Calculations on orthorhombic Y3Ge8 [Immm] with DFT (r2SCAN) yield a conventional cell volume (22 atoms) of 456.9 Å³.
With MS-PBEl, we obtain for triclinic AlPTe2Se2 [P1] a cell volume (6 atoms) of 194.4 Å³ and a volume per atom of 32.40 Å³.
Calculations on cubic Cs4Ag3F12 [Im-3] with DFT-PBE yield a unit cell volume (38 atoms) of 807.1 Å³.
Calculations on monoclinic AlPO4 [C2/c] with DFT (r2SCAN) yield a unit cell volume of 3292 Å³ and a number of atoms in the cell of 144.
Calculations on trigonal KInBiH [P3m1] with PET-OMat-S (machine-learned potential) yield a unit cell volume of 122.7 Å³ and a number of formula units Z of 1.
With rev-vdW-DF2, we obtain for hexagonal NbReS4 [P-6m2] a unit-cell volume of 110.2 Å³ and a number of atoms in the cell of 6.
Calculations on tetragonal LaLuB4C4 [P4/m] with DFT-PBEsol yield a cell volume V (Z = 1) of 104.8 Å³.
Calculations on CoPdGe2 [P21] with DFT (LDA) yield a unit cell volume (Z = 2) of 108.1 Å³.
Calculations on ScZr2V3N3 [Pmmn] with DFT (r2SCAN) yield a unit-cell volume (18 atoms) of 227.3 Å³.
Calculations on Hf3Fe [P4/mmm] with DFT (r2SCAN) yield a unit cell volume of 75.51 Å³ and a number of atoms in the cell of 4.
Calculations on hexagonal WVRu6 [P-6m2] with r²SCAN+D3(BJ)+SOC yield a cell volume of 109.0 Å³ and a number of formula units Z of 1.
With DFT (r2SCAN), we obtain for triclinic Ni2RuWRe2O11F [P-1] a unit-cell volume of 377.6 Å³ and a number of formula units Z of 2.